First-principles data

HSE06 hybrid DFT gives N in an interstitial position (N_i) in non-crystalline Al0.4O0.6 (mean over sites, Fermi level at the valence band's top, against N2 molecules) (remark: this method failed its lab check; a learned potential made the glass) a formation energy for q = +1 of 2.43 eV, a formation energy for q = 0 of 4.20 eV, a formation energy for q = -1 of 7.00 eV, a formation energy for q = -2 of 10.27 eV and a formation energy for q = -3 of 13.82 eV.
r2SCAN meta-GGA predicts that a Ca atom occupying a Zr site (Ca_Zr) in non-crystalline Zr0.3333O0.6667 (mean over sites, Fermi level at the valence band's top, against fcc Ca and ω-Zr) (remark: the same calculation in HSE06 failed its lab check; a learned potential made the glass) has a formation energy for q = 0 of 5.10 eV, a formation energy for q = -1 of 6.36 eV and a formation energy for q = -2 of 6.88 eV.
r2SCAN meta-GGA gives a vacant Sn site (Va_Sn) in non-crystalline Sn0.3333O0.6667 (mean over sites, Fermi level at the valence band's top, against grey Sn) (remark: the same calculation in HSE06 failed its lab check; a learned potential made the glass) a formation energy for q = -2 of 9.67 eV, a formation energy for q = -3 of 11.43 eV and a formation energy for q = -4 of 12.71 eV.
r2SCAN meta-GGA predicts that a H atom occupying an O site (H_O) in non-crystalline Ta0.2857O0.7143 (mean over sites, Fermi level at the valence band's top, against H2 molecules and O2 molecules) (remark: the same calculation in HSE06 failed its lab check; a learned potential made the glass) has a formation energy for q = +1 of 1.68 eV, a formation energy for q = 0 of 5.27 eV and a formation energy for q = -1 of 8.92 eV.